Computed values

Crystal  Space group  Case  Functional  Result  measured
NbInO₂ (niobium indium oxide)  R3̄m  in the VInO₂ lattice  PBEsol+DMFT  electronic heat capacity coefficient 6.036 mJ/(mol K²)  -
Co₃Ni intermetallic  R3̄m  -3% biaxial strain parallel to (0001)  PBEsol+DMFT  electronic heat capacity coefficient 49.84 mJ/(mol K²)  -
pyrite-type SiO2  Pa-3  -  r2SCAN  lowest ω_opt(Γ) (< 0 if imaginary) 345.9 1/cm; directionally averaged linear coefficient of thermal expansion (CTE) at 300 K 4.463 ppm/°C; thermodynamic Grüneisen parameter γ_th at 300 K 1.473; isobaric heat capacity C_p at T = 300 K 42.39 J/(mol K); 298.15 K entropy 24.129 J/(mol K)  SiO2 (amorphous, fused silica): linear thermal expansion coefficient = 0.55 10⁻⁶/K (mean); SiO2 (low quartz, P3121): heat capacity = 44.7 J/(mol K) (298 K); SiO2 (phase not stated): standard entropy = 41.8 J/(mol K) (298 K); SiO2 (quartz, P3121): Grüneisen parameter = 0.66
Y₃Ni₂Ge₃ (yttrium nickel germanide)  Cmcm  -  r2SCAN  E_hull 0.0 meV atom⁻¹; E_coh 5.04 eV per atom; density of states at the Fermi level 0.30 per eV per atom; Sommerfeld parameter γ from the bare DOS at E_F 5.68 mJ/(mol K²); density 6.58 g/cm^3  -
MgZrIrCo intermetallic  P4/nmm  -  PBEsol+DMFT  electronic heat capacity coefficient 8.276 mJ/(mol K²)  -
SrRh2Sn2  P4/nmm  -  r2SCAN  E_hull 0.0 meV atom⁻¹; E_coh 4.52 eV per atom; density of states at the Fermi level 0.49 per eV per atom; Sommerfeld parameter γ from the bare DOS at E_F 5.75 mJ/(mol K²); density 7.95 g/cm^3; formation energy with SOC -0.676 eV per atom  -
Cs₃Mo₂Cl₉ (cesium molybdenum chloride)  P6₃/mmc  -  r2SCAN+U+rVV10  vibrational entropy at 50 K 99 J/(mol K); vibrational entropy at 100 K 234 J/(mol K); vibrational entropy at 200 K 427 J/(mol K); vibrational entropy at 298 K 554 J/(mol K); vibrational entropy at 600 K 791 J/(mol K); vibrational entropy at 1000 K 969 J/(mol K)  -
MnRh₂S₄ (manganese rhodium sulfide)  Fd3̄m  -  r2SCAN  constant-volume heat capacity at 50 K 23.1 J/(mol K); constant-volume heat capacity at 100 K 72.8 J/(mol K); constant-volume heat capacity at 200 K 132.3 J/(mol K); constant-volume heat capacity at 298 K 153.3 J/(mol K); constant-volume heat capacity at 600 K 168.7 J/(mol K); constant-volume heat capacity at 1000 K 172.2 J/(mol K)  -